{"compound": "Al2MnTe4", "space_group": "I-4", "system": "at 600 K", "method": "r2SCAN+rVV10", "intragrain lattice thermal conductivity along a for a grain size of 100 nm [W m⁻¹ K⁻¹]": 1.4, "lattice thermal conductivity along the b axis within a single 100 nm grain [W m⁻¹ K⁻¹]": 1.4, "phonon thermal conductivity in the c direction inside one 100 nm grain [W m⁻¹ K⁻¹]": 1.7}
{"compound": "CaBaTe2", "space_group": "R-3m", "method": "r2SCAN+rVV10", "average on-site IFC (Ba) [N/m]": 66, "average on-site IFC (Ca) [N/m]": 55, "average on-site IFC (Te) [N/m]": 64}
{"compound": "NbMnTe4", "space_group": "P2/m", "method": "r2SCAN+rVV10", "computed band gap [eV]": 0.00}
{"compound": "orthorhombic SrSi6N8(110) with a cubic GaN(110) overlayer", "method": "r2SCAN+rVV10", "shortest film–substrate distance [Å]": 1.70}